Crystal & Space group & Theory & Result \\
\hline
NaZnSb & #129 & PET-OMAD-S (machine-learned potential) & volume of the conventional unit cell (6 atoms) 142.8 Å³ \\
Be2SeS & P-4m2 & LAK & conventional cell volume 64.28 Å³; number of formula units Z 1; volume per atom 16.07 Å³ \\
Ta$_{2}$GeC & #160 & LDA & unit cell volume (hexagonal axes) 163.6 Å³; number of formula units Z 3 \\
Al$_{2}$GeSe & #122 & PET-OMAD-S (machine-learned potential) & unit cell volume 378.5 Å³; number of formula units Z 4; volume per atom 23.65 Å³ \\
Rh$_{6}$CdAs$_{4}$ & #187 & r²SCAN & unit-cell volume (11 atoms) 168.1 Å³; volume per atom 15.28 Å³ \\
CH$_{4}$S & #15 & r2SCAN+rVV10 & cell volume V 263.0 Å³; number of atoms in the cell 24; volume per atom 10.96 Å³ \\
CaNi$_{2}$Pd$_{2}$Ga$_{6}$ & #38 & GGA-PBEsol & cell volume V (Z = 2) 342.2 Å³ \\
LiScCoF6 & P42nm & PBE+U & volume of the unit cell (Z = 2) 217.8 Å³ \\
anti-K2NiF4-type Ca$_{4}$Sb$_{2}$O & - & LDA & conventional cell volume 334.1 Å³; number of formula units Z 2 \\
CrN2Ru2Ti & P4mm, #99 & LDA & unit-cell volume (Z = 1) 63.75 Å³ \\
HfGeO$_{4}$ & #119 & GGA-PBEsol & conventional cell volume 147.6 Å³; number of atoms in the cell 12 \\
TaWN$_{2}$ & #156 & GGA-PBEsol & unit cell volume 49.03 Å³; number of formula units Z 1 \\
Nb2Mo5W & Immm & MACE-MPA-0 (machine-learned potential) & conventional cell volume 261.1 Å³; number of atoms in the cell 16 \\
HgPb & #187 & PBE+D3(BJ)+SOC & volume of the conventional unit cell (Z = 1) 54.68 Å³ \\
Cs$_{2}$Ag$_{2}$TiS$_{4}$ & #132 & r²SCAN & unit cell volume (Z = 2) 506.3 Å³ \\
Sc$_{3}$Ir$_{3}$Co$_{3}$AlIn$_{2}$ & #44 & r²SCAN & unit cell volume 364.1 Å³; number of atoms in the cell 24; volume per atom 15.17 Å³ \\